Calculated properties

Q: What does r2SCAN meta-GGA give for K2NbO3(OH) (Pm)?
A: The magnetic moment is 0.00 μB per formula unit.

Q: What does r2SCAN meta-GGA give for MgPd14Pt intermetallic (#123)?
A: The total spin moment per formula unit is 4.83 μB.

Q: What does HSE06 hybrid DFT give for Ga3SiCN3 (#6)?
A: The net moment per formula unit is 0.00 μB.

Q: What does r2SCAN meta-GGA give for the thorium cobalt boride ThCo2B2 (#139)?
A: The total magnetic moment is 0.00 μB/formula unit.

Task: estimate the HSE06 hybrid DFT result for CoGe2F6 (P-1) (remark: another spin order may be lower).
Answer: magnetic moment 3.00 μB per formula unit

Q: What does r2SCAN meta-GGA give for the beryllium tantalum nitride BeTa4N5 (#160) (remark: the magnetic order is undecided)?
A: The total magnetization is 0.00 μB per formula unit.

Task: estimate the r2SCAN meta-GGA result for the lanthanum cobalt copper oxide La2CoCuO6 (#148) (remark: doubtful).
Answer: total magnetic moment 1.41 μB per formula unit

Task: estimate the LAK result for tetragonal Fe2B.
Answer: magnetic moment per formula unit 4.83 μB